| Crystal | Symmetry | Method | Volume of the unit cell [Å³] | Number of atoms in the cell |
|---|---|---|---|---|
| tetragonal RhCuIn3 | I4mm | BEEF-vdW | 198.3 | 10 |